{"compound": "double perovskite NbLa2LiO6", "method": "r2SCAN", "bulk-to-shear modulus ratio": 1.81, "longitudinal elastic wave velocity (vl) [km/s]": 5.42, "vt [km/s]": 3.05, "mean sound velocity vm [km/s]": 3.40, "Debye characteristic temperature [K]": 431, "κph,min [W/(m·K)]": 1.2}
{"compound": "Ca2YNbO6 (calcium yttrium niobium oxide)", "space_group": "P21/c", "system": "electrons as charge carriers", "method": "r2SCAN with spin–orbit coupling", "thermopower at 600 K for a doping level of 1e+18 cm⁻³ [uV/K]": -712, "thermopower at 600 K for a doping level of 1e+19 cm⁻³ [uV/K]": -515, "thermopower at 600 K for a doping level of 1e+20 cm⁻³ [uV/K]": -326, "thermopower at 600 K for a doping level of 1e+21 cm⁻³ [uV/K]": -164}
{"compound": "ZnAl2S4 (zinc aluminum sulfide)", "space_group": "Cmc21", "system": "(010)-oriented surface", "method": "r2SCAN", "VBM depth below vacuum [eV]": 5.30}
{"compound": "YAgF4 (yttrium silver fluoride)", "space_group": "Pnma", "method": "HSE06", "calculated direct gap Eg^dir [eV]": 4.39, "calculated energy gap including spin-orbit interaction [eV]": 4.31}
{"compound": "LiAgPtF6 (lithium silver platinum fluoride)", "space_group": "P-31c", "method": "r2SCAN", "zz component of the Li electric-field-gradient tensor in its principal axis system [×10²¹ V/m²]": -0.013, "EFG asymmetry (Li)": 0.00, "Li quadrupolar coupling constant CQ (absolute value) [MHz]": 0.013, "highest NQR transition frequency for Li [MHz]": 0.006, "zz component of the Ag electric-field-gradient tensor in its principal axis system [×10²¹ V/m²]": -3.25, "EFG asymmetry (Ag)": 0.00}
{"compound": "CaMgSi (calcium magnesium silicide)", "space_group": "Pnma", "system": "P substitutional on Si", "method": "r2SCAN with HSE06 band edges", "(0/+1) donor level above the valence band [eV]": 0.28, "(0/+1) donor level below the conduction band [eV]": 0.01}
{"compound": "Ag2Al2SnS6 (silver aluminum tin sulfide)", "space_group": "C2/m", "method": "r2SCAN", "n(Ag 4d) per atom summed over filled states": 9.8, "occupied Ag 4d band center relative to the valence band maximum [eV]": -2.96, "n(Al 3p) per atom summed over filled states": 1.7, "n(Sn 5s) per atom summed over filled states": 1.1, "occupied Sn 5s band center relative to the valence band maximum [eV]": -7.66, "n(Sn 5p) per atom summed over filled states": 2.0}
{"compound": "BaCo2Ga2 intermetallic", "space_group": "Fddd", "method": "r2SCAN", "volume dependence of the magnetic moment, ∂ln m/∂ln V": 2.39, "bulk modulus [GPa]": 51.4}